Within DFT (r2SCAN), rhombohedral Sr$_{3}$ScIrO$_{6}$ (R$\bar{3}$c) is found to have an electron polaron coupling constant α of 3.85, an electron polaron binding energy E$_{p}$ of 209 meV, a hole Fröhlich parameter α$_{h}$ of 3.42, a polaronic binding energy of a hole of 187 meV, a m* (hole polaron) of 4.1 mₑ and a mean polar LO phonon energy of 53 meV.

scheelite-type YVO$_{4}$ was studied in DFT (r2SCAN), where its electron polaron coupling constant α equals 4.37, its electron polaron binding energy E$_{p}$ equals 313 meV, its conduction-band polaron mass equals 13 mₑ, its hole Fröhlich parameter α$_{h}$ equals 3.98, its polaronic binding energy of a hole equals 283 meV and its m* (hole polaron) equals 9.6 mₑ.

InGeSbO6 (P42nm) was studied in DFT (r2SCAN), where its electron polaron coupling constant α equals 1.05, its electron polaron binding energy E$_{p}$ equals 78 meV, its conduction-band polaron mass equals 0.27 mₑ, its hole Fröhlich parameter α$_{h}$ equals 2.78, its polaronic binding energy of a hole equals 214 meV and its m* (hole polaron) equals 2.9 mₑ.

rhombohedral AlSiSe (R$\bar{3}$m) was studied in r2SCAN+rVV10 and r2SCAN, where its electron polaron coupling constant α equals 0.374, its electron polaron binding energy E$_{p}$ equals 16 meV, its conduction-band polaron mass equals 0.70 mₑ, its hole Fröhlich parameter α$_{h}$ equals 0.392, its polaronic binding energy of a hole equals 16 meV and its m* (hole polaron) equals 0.49 mₑ.

tetragonal ScSnTaO6 (No. 102) was studied in DFT (r2SCAN), where its electron polaron coupling constant α equals 2.44, its electron polaron binding energy E$_{p}$ equals 208 meV, its conduction-band polaron mass equals 1.8 mₑ, its hole Fröhlich parameter α$_{h}$ equals 3.11, its polaronic binding energy of a hole equals 269 meV and its m* (hole polaron) equals 3.6 mₑ.

Within DFT (r2SCAN), trigonal Sr$_{2}$Zn$_{2}$O$_{2}$TeS (P3m1) is found to have an electron polaron coupling constant α of 1.19, an electron polaron binding energy E$_{p}$ of 45 meV, a conduction-band polaron mass of 0.35 mₑ, a hole Fröhlich parameter α$_{h}$ of 1.97 and a polaronic binding energy of a hole of 75 meV.

aphthitalite (K$_{3}$Na(SO$_{4}$)$_{2}$) was studied in DFT (r2SCAN), where its electron polaron coupling constant α equals 4.79, its electron polaron binding energy E$_{p}$ equals 173 meV, its conduction-band polaron mass equals 1.8 mₑ and its mean polar LO phonon energy equals 34 meV.

tetragonal ErVO$_{4}$ (I4$_{1}$/amd) was studied in DFT (r2SCAN), where its electron polaron coupling constant α equals 2.71, its electron polaron binding energy E$_{p}$ equals 173 meV, its conduction-band polaron mass equals 2.1 mₑ, its hole Fröhlich parameter α$_{h}$ equals 5.60 and its mean polar LO phonon energy equals 62 meV.

Within DFT (r2SCAN), orthorhombic Ba$_{4}$AlSbO$_{8}$ (Cmmm) is found to have an electron polaron coupling constant α of 2.17, an electron polaron binding energy E$_{p}$ of 128 meV, a conduction-band polaron mass of 0.73 mₑ and a mean polar LO phonon energy of 57 meV.

rhombohedral CaSnN2 (No. 166) was studied in DFT (r2SCAN), where its electron polaron coupling constant α equals 0.623, its electron polaron binding energy E$_{p}$ equals 47 meV, its conduction-band polaron mass equals 0.23 mₑ and its mean polar LO phonon energy equals 75 meV.

Within DFT (r2SCAN), stannite Cu2ZnSiS4 (I-42m) is found to have an electron polaron coupling constant α of 0.357, an electron polaron binding energy E$_{p}$ of 14 meV, a conduction-band polaron mass of 0.26 mₑ, a hole Fröhlich parameter α$_{h}$ of 0.683, a polaronic binding energy of a hole of 27 meV and a m* (hole polaron) of 1.0 mₑ.

Within DFT (r2SCAN), rhombohedral KLaO$_{2}$ (R$\bar{3}$m) is found to have an electron polaron coupling constant α of 3.32, an electron polaron binding energy E$_{p}$ of 200 meV, a conduction-band polaron mass of 1.8 mₑ and a mean polar LO phonon energy of 57 meV.

Within DFT (r2SCAN), trigonal YInTeO$_{6}$ (P312) is found to have an electron polaron coupling constant α of 1.82, an electron polaron binding energy E$_{p}$ of 121 meV, a conduction-band polaron mass of 0.60 mₑ, a hole Fröhlich parameter α$_{h}$ of 6.20 and a mean polar LO phonon energy of 65 meV.

Within DFT (r2SCAN), triclinic Li$_{3}$BP$_{2}$O$_{8}$ (P$\bar{1}$) is found to have an electron polaron coupling constant α of 2.61, an electron polaron binding energy E$_{p}$ of 227 meV, a conduction-band polaron mass of 1.0 mₑ, a hole Fröhlich parameter α$_{h}$ of 9.78 and a mean polar LO phonon energy of 84 meV.

Within DFT (r2SCAN), tetragonal La$_{2}$O$_{2}$Se (I4/mmm) is found to have an electron polaron coupling constant α of 2.83, an electron polaron binding energy E$_{p}$ of 110 meV, a conduction-band polaron mass of 1.8 mₑ, a hole Fröhlich parameter α$_{h}$ of 3.13 and a polaronic binding energy of a hole of 123 meV.

Within DFT (r2SCAN), tetragonal Na$_{3}$OsH$_{7}$ (P4$_{2}$/mnm) is found to have an electron polaron coupling constant α of 4.60, an electron polaron binding energy E$_{p}$ of 175 meV and a mean polar LO phonon energy of 37 meV.

Within r2SCAN+rVV10 and r2SCAN, orthorhombic BiGaS$_{3}$ (Ama2) is found to have an electron polaron coupling constant α of 0.987, an electron polaron binding energy E$_{p}$ of 30 meV, a conduction-band polaron mass of 0.39 mₑ, a hole Fröhlich parameter α$_{h}$ of 1.86, a polaronic binding energy of a hole of 57 meV and a m* (hole polaron) of 1.7 mₑ.

Within r2SCAN+rVV10 and r2SCAN, rhombohedral ordered Ba$_{0.5}$Ca$_{0.5}$Se (R$\bar{3}$m) is found to have an electron polaron coupling constant α of 1.71, an electron polaron binding energy E$_{p}$ of 46 meV, a conduction-band polaron mass of 0.58 mₑ, a hole Fröhlich parameter α$_{h}$ of 1.91, a polaronic binding energy of a hole of 52 meV and a m* (hole polaron) of 0.79 mₑ.

orthorhombic BaEr$_{2}$S$_{4}$ (Pnma) was studied in DFT (r2SCAN), where its electron polaron coupling constant α equals 1.59, its electron polaron binding energy E$_{p}$ equals 58 meV, its conduction-band polaron mass equals 0.67 mₑ, its hole Fröhlich parameter α$_{h}$ equals 2.33, its polaronic binding energy of a hole equals 87 meV and its m* (hole polaron) equals 1.8 mₑ.

rhombohedral Na$_{3}$CaMg$_{3}$AlF$_{14}$ (R$\bar{3}$m) was studied in DFT (r2SCAN), where its electron polaron coupling constant α equals 4.88, its electron polaron binding energy E$_{p}$ equals 263 meV, its conduction-band polaron mass equals 2.1 mₑ, its hole Fröhlich parameter α$_{h}$ equals 25.9 and its mean polar LO phonon energy equals 50 meV.

Within r2SCAN+rVV10 and r2SCAN, Ca6ZrSe8 (Fm-3m) is found to have an electron polaron coupling constant α of 1.88, an electron polaron binding energy E$_{p}$ of 61 meV, a conduction-band polaron mass of 1.1 mₑ, a hole Fröhlich parameter α$_{h}$ of 1.90, a polaronic binding energy of a hole of 62 meV and a m* (hole polaron) of 1.4 mₑ.

Ba6Mg7H26 (Immm) was studied in DFT (r2SCAN), where its electron polaron coupling constant α equals 2.17, its electron polaron binding energy E$_{p}$ equals 219 meV, its hole Fröhlich parameter α$_{h}$ equals 3.53, its polaronic binding energy of a hole equals 362 meV and its mean polar LO phonon energy equals 98 meV.

Within DFT (r2SCAN), tetragonal Na$_{2}$HgO$_{2}$ (I4/mmm) is found to have an electron polaron coupling constant α of 2.14, an electron polaron binding energy E$_{p}$ of 103 meV, a conduction-band polaron mass of 1.2 mₑ, a hole Fröhlich parameter α$_{h}$ of 4.03, a polaronic binding energy of a hole of 193 meV and a m* (hole polaron) of 8.3 mₑ.

Within DFT (r2SCAN), tetragonal AgBiMo$_{2}$O$_{8}$ (I$\bar{4}$) is found to have an electron polaron coupling constant α of 5.07, an electron polaron binding energy E$_{p}$ of 206 meV and a mean polar LO phonon energy of 38 meV.